DFT results

r2SCAN+rVV10 run on CoNbTe5 in Cmcm, no. 63 finished: electron occupation of the 3d subshell per cobalt atom = 8.0, cobalt 3d band centre (filled states only, Fermi level at zero) = -1.46 eV, electron occupation of the 4d subshell per niobium atom = 4.3, niobium 4d band centre (filled states only, Fermi level at zero) = -2.53 eV, electron occupation of the 5s subshell per tellurium atom = 1.8, tellurium 5s band centre (filled states only, Fermi level at zero) = -11.28 eV
r2SCAN+rVV10 run on Cl6IrRb2Tl in Pmmn, no. 59 finished: electron occupation of the 4p subshell per rubidium atom = 6.0, band center ε_4p − E_VBM of occupied Rb states = -10.26 eV, electron occupation of the 6s subshell per thallium atom = 1.9, band center ε_6s − E_VBM of occupied Tl states = -3.85 eV, electron occupation of the 6p subshell per thallium atom = 0.9, electron occupation of the 5d subshell per iridium atom = 7.4
DFT (r2SCAN) run on MgS5Sr2Zr in Cmc21, no. 36 finished: electron occupation of the 4d subshell per zirconium atom = 2.5, electron occupation of the 3p subshell per sulfur atom = 5.2, band center ε_3p − E_VBM of occupied S states = -1.82 eV
DFT (r2SCAN) run on Y2Ge2O7 (yttrium pyrogermanate) in P-1, no. 2 finished: electron occupation of the 4d subshell per yttrium atom = 1.1, band center ε_4d − E_VBM of occupied Y states = -2.78 eV, electron occupation of the 4s subshell per germanium atom = 0.5, band center ε_4s − E_VBM of occupied Ge states = -6.86 eV, electron occupation of the 4p subshell per germanium atom = 1.0, band center ε_4p − E_VBM of occupied Ge states = -3.95 eV
DFT (r2SCAN) run on Ce5Ga2Ge in I4/mcm, no. 140 finished: electron occupation of the 5d subshell per cerium atom = 2.3, cerium 5d band centre (filled states only, Fermi level at zero) = -1.53 eV, electron occupation of the 4f subshell per cerium atom = 1.1, cerium 4f band centre (filled states only, Fermi level at zero) = -0.40 eV, electron occupation of the 4s subshell per gallium atom = 1.1, gallium 4s band centre (filled states only, Fermi level at zero) = -5.90 eV
DFT (r2SCAN) run on AlGeHf4 in I422, no. 97 finished: electron occupation of the 5d subshell per hafnium atom = 3.0, hafnium 5d band centre (filled states only, Fermi level at zero) = -1.36 eV, electron occupation of the 3p subshell per aluminum atom = 2.4, aluminum 3p band centre (filled states only, Fermi level at zero) = -2.47 eV, electron occupation of the 4s subshell per germanium atom = 1.2, germanium 4s band centre (filled states only, Fermi level at zero) = -9.06 eV
DFT (r2SCAN) run on BaPdPtAl5 in Imm2 finished: electron occupation of the 5p subshell per barium atom = 5.9, barium 5p band centre (filled states only, Fermi level at zero) = -13.25 eV, electron occupation of the 4d subshell per palladium atom = 9.3, palladium 4d band centre (filled states only, Fermi level at zero) = -4.23 eV, electron occupation of the 5d subshell per platinum atom = 9.1, platinum 5d band centre (filled states only, Fermi level at zero) = -4.38 eV
DFT (r2SCAN) run on Ba6In2P in P21/c, no. 14 finished: electron occupation of the 5p subshell per barium atom = 6.0, barium 5p band centre (filled states only, Fermi level at zero) = -14.34 eV, electron occupation of the 5s subshell per indium atom = 1.7, indium 5s band centre (filled states only, Fermi level at zero) = -4.80 eV, electron occupation of the 5p subshell per indium atom = 3.2, indium 5p band centre (filled states only, Fermi level at zero) = -0.66 eV
r2SCAN+rVV10 run on MgSr3Te8Y3 in R-3m, no. 166 finished: electron occupation of the 4d subshell per yttrium atom = 1.9, electron occupation of the 5s subshell per tellurium atom = 1.8, tellurium 5s band centre (filled states only, Fermi level at zero) = -11.89 eV, electron occupation of the 5p subshell per tellurium atom = 5.0, tellurium 5p band centre (filled states only, Fermi level at zero) = -3.51 eV
DFT (r2SCAN) run on Y3Zn2In9 in Immm finished: electron occupation of the 5p subshell per indium atom = 2.2, indium 5p band centre (filled states only, Fermi level at zero) = -3.48 eV
DFT (r2SCAN) run on Al3F12NaRb2 in P21/m, no. 11 finished: electron occupation of the 4p subshell per rubidium atom = 6.0, band center ε_4p − E_VBM of occupied Rb states = -6.55 eV, electron occupation of the 3p subshell per aluminum atom = 0.5, band center ε_3p − E_VBM of occupied Al states = -3.47 eV, electron occupation of the 2p subshell per fluorine atom = 5.7, band center ε_2p − E_VBM of occupied F states = -1.71 eV
DFT (r2SCAN) run on Sr2Zn(BO3)2 in C2/m finished: electron occupation of the 3d subshell per zinc atom = 10, band center ε_3d − E_VBM of occupied Zn states = -4.33 eV, electron occupation of the 2p subshell per boron atom = 1.0, band center ε_2p − E_VBM of occupied B states = -4.39 eV, electron occupation of the 2p subshell per oxygen atom = 5.1, band center ε_2p − E_VBM of occupied O states = -2.69 eV